C3Te8 in P-1 (at 1 GPa) was studied in HISS, where its calculated band gap Eg equals 0.78 eV.
A (100) slab of tetragonal Ta2NbMo5 in I4/mmm (11.2 Å slab) was studied in HSE12s, where its calculated band gap Eg equals 0.00 eV.
orthorhombic Li3NpS4 in Fmmm was studied in PBEsol+SOC, where its calculated band gap Eg equals 0.00 eV.
orthorhombic NbRuMo2 in Imm2 was studied in BEEF-vdW, where its calculated band gap Eg equals 0.00 eV.
Within TASK, Ag2SnPbBr6 in Cm is found to have a calculated band gap Eg of 3.61 eV.
orthorhombic TlH2SCl in Pmma was studied in HSE06, where its calculated band gap Eg equals 3.62 eV.
triclinic C14H12N4O3 in P-1 was studied in HSE06, where its calculated band gap Eg equals 4.07 eV.
Within HSE06, monoclinic CuSc2B4O10 in P2_1/c is found to have a calculated band gap Eg of 4.13 eV.
YMoN2 in C2/m was studied in HSE06, where its calculated band gap Eg equals 0.00 eV.
Pa2O3Br4 in C2/m was studied in HSE06, where its calculated band gap Eg equals 3.15 eV.
Within HSE06, monoclinic InTiI4 in C2/m is found to have a calculated band gap Eg of 1.10 eV.
Within r2SCAN, Nb3VRu4 in P4/mmm is found to have a calculated band gap Eg of 0.00 eV.